First-principles data

Calculations on TiGeO4 in F-43m with MACE-MPA-0 (machine-learned potential) yield a volume of the conventional unit cell (24 atoms) of 554.7 Å³ and a volume per atom of 23.11 Å³. With r2SCAN+U, we obtain for NiCr3O6 in C2/m a cell volume (20 atoms) of 208.8 Å³. Calculations on Sc6AsS5 in C2/m with DFT (r2SCAN) yield a unit cell volume (Z = 2) of 435.6 Å³. With DFT (LDA), we obtain for HfOsSi in P-62m a unit-cell volume of 136.8 Å³, a number of formula units Z of 3 and a volume per atom of 15.20 Å³. Calculations on CsNaS in R-3m with hybrid DFT (HSE06) yield a conventional cell volume (hexagonal axes, 18 atoms) of 638.8 Å³. With hybrid DFT (HSE06), we obtain for Ba2FeSbO6 in Fm-3m a conventional cell volume of 528.4 Å³ and a number of formula units Z of 4. Calculations on SnGeSi2O8 in Imm2 with SevenNet-0 (machine-learned potential) yield a volume of the conventional unit cell of 229.5 Å³ and a number of formula units Z of 2. With r2SCAN+rVV10, we obtain for CsBaSb in P4/nmm a unit cell volume (6 atoms) of 309.4 Å³ and a volume per atom of 51.57 Å³.